{"compound": "cubic Ra2ScTaO6", "space_group": "Fm-3m, #225", "method": "r²SCAN", "cell volume per atom [Å³ per atom]": 14.5}
{"compound": "trigonal Rb2MgFeH6", "space_group": "P-3m1, #164", "method": "r²SCAN", "cell volume per atom [Å³ per atom]": 14.9}